DFT results

TmMo6Se8 (space group R-3) by r2SCAN -> real permittivity ε′ at 633 nm 23, ε<sub>2</sub> at 633 nm 10
DyPdSn intermetallic (space group Pnma) by r2SCAN -> real permittivity ε′ at 633 nm 0.33, ε<sub>2</sub> at 633 nm 14
Ru<sub>2</sub>Ir<sub>3</sub> intermetallic (space group C2/c) by r2SCAN -> real permittivity ε′ at 633 nm 1.3, ε<sub>2</sub> at 633 nm 36
lanthanum gold tin antimonide La<sub>2</sub>Au<sub>4</sub>SnSb (space group P-3m1) by r2SCAN -> real permittivity ε′ at 633 nm -4.4, ε<sub>2</sub> at 633 nm 18